Computed values

Within the Boltzmann equation for a metal (r2SCAN, scaled by Ziman's formula, with PBEsol's spin-orbit correction), Zr5Pb3 [P63/mcm, no. 193] is found to have an electrical resistivity due to phonon scattering at 77 K in the Ziman approximation, using r2SCAN with any correction for spin-orbit interaction of 15.91 μΩ-cm.